{"compound": "CdGa4P4S", "space_group": "No. 160", "system": "calculated at 600 K", "method": "r²SCAN", "median heat-carrier MFP [nm]": 54, "median heat-carrier speed [km/s]": 2.6, "median τ of heat-carrying phonons [ps]": 23}
{"compound": "WMoSe2S2", "space_group": "No. 164", "system": "calculated at 300 K", "method": "r²SCAN+rVV10", "median heat-carrier MFP [nm]": 220, "median heat-carrier speed [km/s]": 2.9, "median τ of heat-carrying phonons [ps]": 56}
{"compound": "Zn2MoO4(TeO3)", "space_group": "P21", "system": "at 300 K", "method": "r²SCAN", "median heat-carrier MFP [nm]": 16, "median heat-carrier speed [km/s]": 2.1, "median τ of heat-carrying phonons [ps]": 6.4}
{"compound": "Zr3AlN", "space_group": "No. 63", "system": "calculated at 600 K", "method": "r²SCAN", "median heat-carrier MFP [nm]": 32, "median heat-carrier speed [km/s]": 3.4, "median τ of heat-carrying phonons [ps]": 9.3}
{"compound": "barium iodate", "space_group": "No. 15", "system": "calculated at 300 K", "method": "r²SCAN", "median heat-carrier MFP [nm]": 11, "median heat-carrier speed [km/s]": 1.8, "median τ of heat-carrying phonons [ps]": 5.5}
{"compound": "Ba2Ca2BiPO", "space_group": "No. 107", "system": "calculated at 300 K", "method": "r²SCAN+rVV10", "median heat-carrier MFP [nm]": 36, "median heat-carrier speed [km/s]": 2.1, "median τ of heat-carrying phonons [ps]": 17}
{"compound": "Ba2MgMoO6", "space_group": "No. 225", "system": "calculated at 300 K", "method": "r²SCAN", "median heat-carrier MFP [nm]": 46, "median heat-carrier speed [km/s]": 3.1, "median τ of heat-carrying phonons [ps]": 11}
{"compound": "FeGe(BO3)2", "space_group": "P-1", "system": "at 600 K", "method": "r²SCAN+U", "median heat-carrier MFP [nm]": 17, "median heat-carrier speed [km/s]": 4.3, "median τ of heat-carrying phonons [ps]": 3.7}